Calculated properties

Formula, Symmetry, Functional, Remark, Net moment [μB/formula unit]
Mg24Zn7CrTe32, P-42m, r²SCAN+rVV10, the magnetic order is undecided, 4.00
Ba3Al2Ge2, Immm, r2SCAN meta-GGA, -, 0.00
orthorhombic Ni24Ru3OsZn4, Cmmm, r2SCAN meta-GGA, the magnetic order is undecided, 7.7
monoclinic PbCu2O2, C2/c, r2SCAN meta-GGA, -, 0.00
tetragonal Ni4Pd4Cu, I4/mmm, r2SCAN meta-GGA, -, 4.21
Ag(AsF6)2, P-1, r²SCAN+rVV10, -, 1.00
trigonal CuNi2O3, P3121, r2SCAN meta-GGA, -, 0.00
RuNiCo2, R3m, DFT (PBE), another spin order may be lower, 3.45
monoclinic CuCrTe2, Cm, DFT-LDA, not the ground state, 0.00
CuAl2O4 spinel, -, SOGGA, -, 1.00
SrFeCuAs2, I-4m2, r2SCAN meta-GGA, -, 0.00
CrVO4-type AlPO4, -, r2SCAN meta-GGA, -, 0.00
Sr3TlN, P63/mmc, r²SCAN+rVV10, -, 0.00
tetragonal Ir2TlP2, I4/mmm, r²SCAN+rVV10, -, 0.00
rhombohedral CdCrF6, R-3, HSE06 hybrid DFT, -, 2.0
hexagonal AuScO2, P63/mmc, r²SCAN+U+rVV10, -, 0.00
trigonal Cr5Te8, P-3m1, r2SCAN meta-GGA, -, 14.49
PtGeS, Pca21, r2SCAN meta-GGA, -, 0.00
monoclinic LuScMn4O8, C2/m, HSEsol, not the ground state, 18.00
orthorhombic HfZr2O, Pnna, r2SCAN meta-GGA, -, 0.00
trigonal SrHgSbH, P3m1, r2SCAN meta-GGA, -, 0.00
Nb2TiVO8, Cmmm, r2SCAN meta-GGA, another spin order may be lower, 2.85
cubic MnNi15, Pm-3m, vdW-DF2, another spin order may be lower, 10.97
orthorhombic Zn2VN3, Cmc21, r2SCAN meta-GGA, -, 0.00